First-principles data

Crystal & Theory & Result \\
\hline
4H-SiC with aluminum doping of 10^20.28 cm⁻³ for a growth temperature of 1700 °C and an anion share of 1 & VASP (PBEsol with hybrid band edges) & log₁₀ of the valence-band hole concentration in cm⁻³ 17.64; E$_{A}$ − E$_{V}$ 0.354 eV; log10 of the compensating charge density in cm⁻³ 18.52; thermodynamic supersaturation 0.400 eV \\
(Cd, O)-codoped GaSe (10^16.6 and 10^16 cm⁻³, respectively) grown at 750 °C and an anion share of 1 & our DFT code (r2SCAN) & log₁₀ of the valence-band hole concentration in cm⁻³ 16.44; log10 of the compensating charge density in cm⁻³ 12.68; decimal logarithm of the solubility in atoms per cubic centimetre 17.48; thermodynamic supersaturation -0.255 eV \\